Computed values

Crystal; Space group; System; Theory; Remark; E_f [eV/atom]
La₂Pt₄GaAs₃ (lanthanum platinum gallium arsenide); P4̄m2, #115; -; DFT-r2SCAN; -; -1.04
Hg₂Cd₂S₂TeSe; R3m, #160; superlattice, 1/1 stacking; PBEsol+D3(BJ); doubtful: it includes the strain energy of another functional's geometry; -0.32
Rb3PrTb2Se6; C2/m; -; r²SCAN+rVV10; -; -2.03
MgCoSb₆ (magnesium cobalt antimonide); Pn3̄, #201; -; r²SCAN+rVV10; -; -0.02
HfTaNb14; Cmmm; -; DFT-r2SCAN; -; 0.02
YPdAl₄Ge₂ (yttrium palladium aluminum germanide); R3̄m, #166; -; DFT-r2SCAN; -; -0.61
Rb4Cd3Cl10; I4/mmm; -; r²SCAN+rVV10; -; -1.87
C₁₄H₁₅N₅S; P1̄, #2; -; r²SCAN+rVV10; -; 0.01
Hf₂Ti₂CN₃; Cmmm, #65; -; DFT-PBEsol; -; -1.65
Fe₆Zn₂C (iron zinc carbide); P4/mmm, #123; -; DFT-r2SCAN; -; 0.08
Ca₃Sn₄Te₈ (calcium tin telluride); C2/m, #12; -; r²SCAN+rVV10; -; -0.87
Hg₃CdS₂Se₂; Cmm2, #35; -; PET-MAD-S 1.6 (machine-learned potential); -; -0.37
Li2CaPbBr6; R3; -; DFT-r2SCAN; -; -1.80
Ca2La4Sb3O2; I4/mmm; -; r²SCAN+rVV10; -; -1.96
intermetallic Mn₃Au₄; I4/mmm, #139; -; DFT-r2SCAN; -; -0.29
intermetallic YScCuAg; P4mm, #99; -; PET-MAD-S 1.6 (machine-learned potential); -; -0.27